Al10Si2O19 [Pm] / r²SCAN / mean Bader charge on aluminum atoms: 2.58 e / mean Bader charge on silicon atoms: 3.32 e / mean Bader charge on oxygen atoms: -1.71 e
Ag6Zn6In [P6/mmm] / r²SCAN / mean Bader charge on silver atoms: -0.22 e / mean Bader charge on zinc atoms: 0.14 e / mean Bader charge on indium atoms: 0.45 e
TlCuHg2F8 [P-1] / r2SCAN+U / mean Bader charge on thallium atoms: 1.53 e / mean Bader charge on copper atoms: 1.41 e / mean Bader charge on mercury atoms: 1.34 e / mean Bader charge on fluorine atoms: -0.70 e
Cr2TcAsO6 [P1] / r2SCAN+U / mean Bader charge on chromium atoms: 1.70 e / mean Bader charge on technetium atoms: 2.01 e / mean Bader charge on arsenic atoms: 1.77 e / mean Bader charge on oxygen atoms: -1.20 e
Ba2Au3Al5 [Ibam] / r²SCAN / mean Bader charge on barium atoms: 1.24 e / mean Bader charge on gold atoms: -2.24 e / mean Bader charge on aluminum atoms: 0.85 e
Y8CoCu2 [C2/m] / r²SCAN / mean Bader charge on yttrium atoms: 1.04 e / mean Bader charge on cobalt atoms: -3.04 e / mean Bader charge on copper atoms: -2.62 e
Zn2In2S5 [R3m] / r2SCAN+rVV10 / mean Bader charge on zinc atoms: 0.96 e / mean Bader charge on indium atoms: 1.38 e / mean Bader charge on sulfur atoms: -0.93 e
VIr5Ga4 [P4/mmm] / r²SCAN / mean Bader charge on vanadium atoms: 1.30 e / mean Bader charge on iridium atoms: -0.95 e / mean Bader charge on gallium atoms: 0.87 e
Nb7Mo5 [Cmmm] / r²SCAN / mean Bader charge on niobium atoms: 0.28 e / mean Bader charge on molybdenum atoms: -0.39 e
CrPt2Au [P4/mmm] / r²SCAN / mean Bader charge on chromium atoms: 1.15 e / mean Bader charge on platinum atoms: -0.44 e / mean Bader charge on gold atoms: -0.27 e
LiVO(AsO4) [Pnma] / r2SCAN+U / mean Bader charge on lithium atoms: 0.91 e / mean Bader charge on vanadium atoms: 2.21 e / mean Bader charge on arsenic atoms: 2.89 e / mean Bader charge on oxygen atoms: -1.20 e
ScPSe2S2 [P-1] / r2SCAN+rVV10 / mean Bader charge on scandium atoms: 1.83 e / mean Bader charge on phosphorus atoms: 0.99 e / mean Bader charge on selenium atoms: -0.53 e / mean Bader charge on sulfur atoms: -0.88 e